First-principles data

With PET-OMAD-S+D3(BJ) (machine-learned potential), we obtain for Na3Ba3Sb2Bi in P-62m a volume of the conventional unit cell of 292.8 Å³ and a number of formula units Z of 1.

With PET-OMat-S (machine-learned potential), we obtain for the palladium platinum germanide PdPt3Ge4 in Pm a volume of the conventional unit cell of 134.4 Å³ and a number of atoms in the cell of 8.

Calculations on InBP2 in P-4m2 with PBEsol yield a volume of the conventional unit cell of 70.00 Å³, a number of atoms in the cell of 4 and a volume per atom of 17.50 Å³.

With PBEsol, we obtain for Al5PSbAs3 in Cm a volume of the conventional unit cell of 470.8 Å³ and a number of formula units Z of 2.

With PBEsol, we obtain for Cu2HgGeTe4 in Aem2 a volume of the conventional unit cell of 904.3 Å³, a number of atoms in the cell of 32 and a volume per atom of 28.26 Å³.

Calculations on the potassium sodium vanadium bromide K2NaVBr6 in Fm-3m with r2SCAN+U+rVV10 yield a volume of the conventional unit cell of 1209 Å³ and a number of atoms in the cell of 40.

With vdW-DF-cx, we obtain for BiSb3Se2Te4 in Cm a volume of the conventional unit cell (20 atoms) of 631.9 Å³ and a volume per atom of 31.59 Å³.

With PBEsol, we obtain for the Ir-Rh-Pt compound Ir2RhPt in P4mm a volume of the conventional unit cell (4 atoms) of 56.65 Å³ and a volume per atom of 14.16 Å³.

With PET-OMAD-S (machine-learned potential), we obtain for Mo2GaC MAX phase a volume of the conventional unit cell (8 atoms) of 104.1 Å³.

With r2SCANh, we obtain for ordered ZnI2.5Cl0.5 in Pmma a volume of the conventional unit cell of 633.9 Å³, a number of atoms in the cell of 16 and a volume per atom of 39.62 Å³.

With GFN1-xTB (tight binding), we obtain for B3 AlP a volume of the conventional unit cell (Z = 4) of 172.0 Å³.

With r2SCAN, we obtain for the Mg-Nb-Co compound MgNb3Co8 in P3m1 a volume of the conventional unit cell of 156.1 Å³, a number of atoms in the cell of 12 and a volume per atom of 13.01 Å³.